Simulation summary

Within PBEsol, ScZr<sub>2</sub>NbCo<sub>2</sub> (Fmm2, orthorhombic) is found to have a cell volume V of 405.4 Å³ and a number of atoms in the cell of 24.

Within HSE06, Zn<sub>3</sub>HgS<sub>4</sub> (Amm2, orthorhombic) is found to have a cell volume (16 atoms) of 359.6 Å³.